{"compound": "Cu3Nb2O8", "space_group": "P-1", "system": "T = 600 K", "method": "DFT (r2SCAN)", "phonon frequency below which 50% of the heat is carried [1/cm]": 58, "phonon frequency below which 90% of the heat is carried [1/cm]": 292}
{"compound": "SrGaS3", "space_group": "P-1", "system": "at 300 K", "method": "DFT (r2SCAN)", "phonon frequency below which 50% of the heat is carried [1/cm]": 36, "phonon frequency below which 90% of the heat is carried [1/cm]": 108}
{"compound": "fergusonite dysprosium orthoniobate", "system": "T = 600 K", "method": "DFT (r2SCAN)", "phonon frequency below which 50% of the heat is carried [1/cm]": 72, "phonon frequency below which 90% of the heat is carried [1/cm]": 384}
{"compound": "ordered Hf0.875Zr0.125O2", "space_group": "P1", "system": "T = 600 K", "method": "DFT (r2SCAN)", "phonon frequency below which 50% of the heat is carried [1/cm]": 64, "phonon frequency below which 90% of the heat is carried [1/cm]": 313}
{"compound": "Li3MnO4 (lithium hypomanganate)", "space_group": "Pmn21", "system": "T = 600 K", "method": "r2SCAN+U", "phonon frequency below which 50% of the heat is carried [1/cm]": 88, "phonon frequency below which 90% of the heat is carried [1/cm]": 243}
{"compound": "RbFe2F6", "space_group": "Pnma", "system": "T = 300 K", "method": "r2SCAN+U", "phonon frequency below which 50% of the heat is carried [1/cm]": 42, "phonon frequency below which 90% of the heat is carried [1/cm]": 337}
{"compound": "MnSeO4 (manganese(II) selenate)", "space_group": "Cmcm", "system": "T = 300 K", "method": "r2SCAN+U", "phonon frequency below which 50% of the heat is carried [1/cm]": 65, "phonon frequency below which 90% of the heat is carried [1/cm]": 173}
{"compound": "3C-SiC", "space_group": "F-43m", "system": "at 600 K", "method": "DFT (r2SCAN)", "phonon frequency below which 50% of the heat is carried [1/cm]": 221, "phonon frequency below which 90% of the heat is carried [1/cm]": 397}
{"compound": "Li2PdF6", "space_group": "P42/mnm", "system": "T = 300 K", "method": "DFT (r2SCAN)", "phonon frequency below which 50% of the heat is carried [1/cm]": 68, "phonon frequency below which 90% of the heat is carried [1/cm]": 207}
{"compound": "YHf2F11", "space_group": "Ibam", "system": "T = 300 K", "method": "DFT (r2SCAN)", "phonon frequency below which 50% of the heat is carried [1/cm]": 56, "phonon frequency below which 90% of the heat is carried [1/cm]": 240}
{"compound": "Cr2(PO4)I", "space_group": "P21/c", "system": "T = 600 K", "method": "r2SCAN+U", "phonon frequency below which 50% of the heat is carried [1/cm]": 77, "phonon frequency below which 90% of the heat is carried [1/cm]": 298}
{"compound": "delafossite copper indium oxide", "space_group": "R-3m", "system": "T = 600 K", "method": "DFT (r2SCAN)", "phonon frequency below which 50% of the heat is carried [1/cm]": 62, "phonon frequency below which 90% of the heat is carried [1/cm]": 163}
{"compound": "Mn2Ge", "space_group": "P63/mmc", "system": "T = 300 K", "method": "DFT (r2SCAN)", "phonon frequency below which 50% of the heat is carried [1/cm]": 100, "phonon frequency below which 90% of the heat is carried [1/cm]": 194}
{"compound": "CuGePS", "space_group": "R3m", "system": "at 300 K", "method": "DFT (r2SCAN)", "phonon frequency below which 50% of the heat is carried [1/cm]": 53, "phonon frequency below which 90% of the heat is carried [1/cm]": 115}
{"compound": "MnTi(BO3)2", "space_group": "R-3", "system": "T = 600 K", "method": "r2SCAN+U", "phonon frequency below which 50% of the heat is carried [1/cm]": 105, "phonon frequency below which 90% of the heat is carried [1/cm]": 301}
{"compound": "CuCd2GaS4", "space_group": "Cm", "system": "T = 300 K", "method": "DFT (r2SCAN)", "phonon frequency below which 50% of the heat is carried [1/cm]": 34, "phonon frequency below which 90% of the heat is carried [1/cm]": 81}